Calculated properties

| Formula | Space group | Functional | Result |
|---|---|---|---|
| YCrO3 | Pnma | r²SCAN | volume of the unit cell (Z = 4) 218.2 Å³ |
| HfPdCu | P4/nmm | HSE12+SOC | cell volume V (Z = 2) 96.86 Å³ |